First-principles data

When Ti2Sn2PtS10 (P-3m1, trigonal) (in the unit cell of Zr2Sn2PtS10) is calculated with rVV10, the lowest zone-center optical phonon frequency (negative if imaginary) is -87.26 1/cm.